Computed values

GeS2 (space group I-42d), temperature: 300
functional: DFT-HSE06
component of the lattice thermal conductivity tensor along c at room temperature (DFT-HSE06, BTE): 8.95 W m⁻¹ K⁻¹
HSE06 isotope effect P = κ$_{pure}$/κ$_{nat}$ − 1 on the lattice thermal conductivity at room temperature: 2.8 %